{"formula": "VSr2N3", "sg": "C2/c, monoclinic", "case": "point defect Si(N), at (0.22, 0.34, 0.37), Wyckoff 8f, defect E_form minimized over allowed chemical potentials", "xc": "r²SCAN with HSE06 band edges", "defect formation energy ΔH_D,q (q = +3, E_F = E_V) [eV]": -0.65, "defect formation energy ΔH_D,q (q = +2, E_F = E_V) [eV]": 0.13, "defect formation energy ΔH_D,q (q = +1, E_F = E_V) [eV]": 1.20, "defect formation energy ΔH_D,q (q = 0, E_F = E_V) [eV]": 3.15, "defect formation energy ΔH_D,q (q = -1, E_F = E_V) [eV]": 4.88}
{"formula": "glassy indium-gallium-zinc-oxygen (14.3 at.% In, 14.3 at.% Ga, 14.3 at.% Zn and 57.1 at.% O)", "case": "point defect Ni(i)", "xc": "HSE06", "remark": "this method failed its lab check; a learned potential made the glass; only 3 of 6 sites gave a value; often metastable", "std. dev. of the +1/0 charge transition level (above VBM, over sites) [eV]": 0.38}
{"formula": "ZnAg5", "sg": "R-3c, rhombohedral", "xc": "r2SCAN", "unscreened free-carrier plasma energy ħω_p [eV]": 7.96, "lowest principal unscreened plasma frequency [eV]": 7.84, "−ε′/ε″ (633 nm)": 4.5, "solar absorptance of an opaque sample [%]": 12, "visible light transmission (VLT) through a 10 nm film [%]": 44, "width of the energy range where the principal components of Re ε differ in sign [eV]": 0.00}
{"formula": "Pt3NiCaO8", "sg": "R-3m, rhombohedral", "case": "neutral point defect v(O) (next to 1 Ni and 2 Pt), 26 atoms per supercell", "xc": "HSE06", "theoretical largest eigenvalue gap in the neighborhood of the Fermi level [eV]": 2.007, "theoretical energy of the lowest unoccupied state relative to the highest occupied state [eV]": 2.007, "total spin magnetic moment of the cell [μB]": 4, "maximum local spin moment [μB]": 1.763}
{"formula": "ZnMgS2", "sg": "P-4m2, tetragonal", "case": "point defect K(i)", "xc": "r²SCAN, against HSE06's band edges", "donor ionization energy ΔE_D from the conduction band edge [eV]": 0.89, "acceptor energy level E_A measured from the top of the valence band [eV]": 3.28, "deepest defect energy level (above the VBM or below the CBM, whichever is closer) [eV]": 0.89}
{"formula": "Zn3AgF8", "sg": "Cm, monoclinic", "xc": "r2SCAN", "energy above the convex hull [meV atom⁻¹]": 94, "cohesive energy (E_coh) [eV per atom]": 3.37, "ρ [g/cm^3]": 4.74}
{"formula": "SnLi2S3", "sg": "C2/c, monoclinic", "xc": "HSE06", "theoretical direct band gap [eV]": 2.35, "measured": "band gap = 2.38 eV (monoclinic)"}
{"formula": "IrInCu2O6", "sg": "C2/c, monoclinic", "xc": "r²SCAN+U", "average Cu Bader charge [e]": 1.08, "average In Bader charge [e]": 1.94, "average Ir Bader charge [e]": 2.11, "average O Bader charge [e]": -1.04}